optB88-vdW predicts that AlHfNiPd (P-6m2) has an electronic density of states near the Fermi level (within about 0.4 eV) of 0.568 states/eV per atom.
OFR2 gives O<sub>4</sub>Se<sub>3</sub>Y<sub>4</sub> (Amm2) a V/N of 18 Å^3/atom.
r2SCAN predicts that Gd4Ga2O9 (P21/c) has a 11 component of the elastic stiffness tensor in Voigt notation of 200 GPa, a 12 component of the elastic stiffness tensor in Voigt notation of 68.1 GPa, a 13 component of the elastic stiffness tensor in Voigt notation of 78.4 GPa, a 22 component of the elastic stiffness tensor in Voigt notation of 199 GPa, a 23 component of the elastic stiffness tensor in Voigt notation of 85.8 GPa and a 33 component of the elastic stiffness tensor in Voigt notation of 194 GPa.
Experimentally, F3KMg (Pm-3m) has a static permittivity of 5.98. r2SCAN0 gives cubic perovskite F<sub>3</sub>KMg a total (electronic + ionic) dielectric constant of 6.
r2SCAN gives Ag<sub>3</sub>C<sub>6</sub>K<sub>2</sub>Na (C2/m) a V/N of 22 Å^3/atom.
r2SCAN predicts that P<sub>3</sub>PdSr<sub>2</sub>Zn<sub>2</sub> (P6<sub>3</sub>/mmc) has a Drude plasma frequency of 2.97 eV, a root-mean-square Fermi velocity of 7.34 ×10⁵ m/s, a ρ·λ of 46.6 ×10⁻¹⁶ Ω m², an ω<sub>p</sub>,min of 0.20 eV, a largest principal plasma frequency of 3.64 eV and a resistivity–mean free path product along the best axis of 31.1 ×10⁻¹⁶ Ω m².
r2SCAN+rVV10 gives orthorhombic MoO<sub>3</sub>(100) on cubic ScPtSb(110) a work of separation of 1.39 J m⁻², a shortest film–substrate distance of 1.97 angstrom and an interface dipole of 2.43 eV.
r2SCAN gives GaTiV<sub>2</sub> (P4<sub>2</sub>/mmc) a total magnetic moment per atom of 0.0 μ_B/atom.